When monoclinic Th$_{5}$FePd$_{14}$ intermetallic [C2/m, #12] is calculated with DFT (r2SCAN), the conventional cell volume (40 atoms) is 735.6 Å³ and the volume per atom is 18.39 Å³.

When CaAt2 [P-3m1] is calculated with r²SCAN+D3(BJ), the conventional cell volume (3 atoms) is 130.7 Å³.

When TiNb2AlB8 [P6/mmm] is calculated with DFT (r2SCAN), the conventional cell volume (12 atoms) is 106.6 Å³.

We ran MACE-MPA-0 (machine-learned potential) on rhombohedral HgZnSe$_{2}$ (mercury zinc selenide) [R3m, #160] and found that its conventional cell volume (hexagonal axes, 12 atoms) is 326.0 Å³.

We ran DFT (PBE) on tetragonal Ga$_{2}$TeSe [P4$_{2}$/mcm, #132] and found that its conventional cell volume is 421.0 Å³ and its number of atoms in the cell is 16.

When tetragonal Lu$_{4}$Ir$_{2}$AgAuC$_{2}$ [I4/mmm, #139] is calculated with MACE-MPA-0 (machine-learned potential), the conventional cell volume (Z = 2) is 364.8 Å³.

We ran r²SCAN+SOC on TaPd2 [I4/mmm] and found that its conventional cell volume is 94.68 Å³ and its number of atoms in the cell is 6.

We ran DFT (PBEsol) on Sn [Imma] and found that its conventional cell volume (4 atoms) is 106.8 Å³.

We ran optB88-vdW on monoclinic Pb$_{6}$STe$_{5}$ [C2/m, #12] and found that its conventional cell volume (Z = 2) is 845.8 Å³.

When TiMn2Si6 [C222] is calculated with DFT (PBE), the conventional cell volume is 222.3 Å³ and the number of atoms in the cell is 18.

We ran DFT (r2SCAN) on orthorhombic CsSnIBr$_{2}$ [Pmc2$_{1}$, #26] and found that its conventional cell volume (Z = 2) is 424.3 Å³.

We ran DFT (LDA) on orthorhombic WTaC$_{2}$ (tungsten tantalum carbide) [Pmm2, #25] and found that its conventional cell volume (4 atoms) is 42.64 Å³ and its volume per atom is 10.66 Å³.

We ran DFT (PBEsol) on rhombohedral GaBSb$_{2}$ [R3m, #160] and found that its conventional cell volume (hexagonal axes, Z = 3) is 274.9 Å³.

We ran DFT (r2SCAN) on Mg2La3ScZr2O2 [Fmmm] and found that its conventional cell volume (40 atoms) is 891.9 Å³.

We ran hybrid DFT (HSE06) on rhombohedral ZnInAsTe [R3m, #160] and found that its conventional cell volume (hexagonal axes) is 344.7 Å³, its number of formula units Z is 3 and its volume per atom is 28.73 Å³.

We ran PET-MAD-S 1.6+D3(BJ) (machine-learned potential) on cubic cadmium(II) telluride [F$\bar{4}$3m, #216] and found that its conventional cell volume (Z = 4) is 275.9 Å³ and its volume per atom is 34.49 Å³.

When γ-InSe [R3m] is calculated with rev-vdW-DF2, the conventional cell volume (hexagonal axes, Z = 6) is 358.0 Å³.

When orthorhombic Co$_{6}$Fe$_{3}$Al$_{2}$In intermetallic [Immm, #71] is calculated with r²SCAN+rVV10, the conventional cell volume (24 atoms) is 283.5 Å³.

We ran DFT (r2SCAN) on cubic CoSbTe [P2$_{1}$3, #198] and found that its conventional cell volume (12 atoms) is 244.1 Å³.

When monoclinic tantalum oxide tribromide [C2/m, #12] is calculated with r²SCAN+rVV10, the conventional cell volume (20 atoms) is 516.2 Å³ and the volume per atom is 25.81 Å³.

When tetragonal Pt$_{4}$BP [P4/mmm, #123] is calculated with DFT (r2SCAN), the conventional cell volume is 85.27 Å³ and the number of formula units Z is 1.

We ran r²SCAN+U on monoclinic Ca$_{3}$Fe$_{2}$Si$_{4}$O$_{14}$ [C2/c, #15] and found that its conventional cell volume (92 atoms) is 1086 Å³.

We ran PET-OMat-S (machine-learned potential) on tetragonal Fe$_{5}$Co$_{3}$Mn$_{2}$ intermetallic [P4/mmm, #123] and found that its conventional cell volume is 113.5 Å³ and its number of formula units Z is 1.

When orthorhombic BaAgAu$_{3}$ intermetallic [Cmcm, #63] is calculated with DFT (r2SCAN), the conventional cell volume (20 atoms) is 489.6 Å³.

When orthorhombic Mg$_{2}$CdY$_{3}$Cu$_{3}$ intermetallic [Amm2, #38] is calculated with HISS, the conventional cell volume (18 atoms) is 388.7 Å³ and the volume per atom is 21.60 Å³.

When monoclinic Cs$_{2}$TlInI$_{4}$ (cesium thallium indium iodide) [P2/m, #10] is calculated with r²SCAN+rVV10, the conventional cell volume is 388.9 Å³ and the number of formula units Z is 1.

When rhombohedral niobium(IV) telluride [R3m, #160] is calculated with r²SCAN+rVV10, the conventional cell volume (hexagonal axes, 9 atoms) is 244.5 Å³.

We ran SOGGA on cubic Ni$_{2}$As (nickel arsenide) [Fm$\bar{3}$m, #225] and found that its conventional cell volume is 156.0 Å³ and its number of formula units Z is 4.

We ran DFT (r2SCAN) on KBa4Be2Ti2B6O18ICl2 [P42nm] and found that its conventional cell volume is 1059 Å³, its number of formula units Z is 2 and its volume per atom is 14.71 Å³.

We ran DFT (LDA) on rhombohedral In$_{2}$SeS [R3m, #160] and found that its conventional cell volume (hexagonal axes, 12 atoms) is 315.9 Å³.

When triclinic TiNb$_{2}$O$_{4}$ (titanium niobium oxide) [P1, #1] is calculated with r²SCAN+U, the conventional cell volume is 759.8 Å³ and the number of formula units Z is 9.

We ran DFT (r2SCAN) on monoclinic CuAg$_{4}$Sn intermetallic [C2/m, #12] and found that its conventional cell volume (Z = 2) is 208.2 Å³ and its volume per atom is 17.35 Å³.